Simulation summary

compound	space group	method	remark	result
CdPbO2	P4mm	vdW-DF-C09	-	conventional cell volume (Z = 1) 66.53 Å³
corundum-type Mg4Ta2O9	-	rev-vdW-DF2	-	cell volume V 327.3 Å³; number of atoms in the cell 30
HgCd2O3	R-3m	r²SCAN	-	unit cell volume (hexagonal axes, 18 atoms) 271.6 Å³; volume per atom 15.09 Å³
K4Au2PBi	Amm2	MACE-MPA-0 (machine-learned potential)	doubtful: it relaxed to a cell whose proportions differ from the given one's by over 8%	volume of the unit cell 534.4 Å³; number of formula units Z 2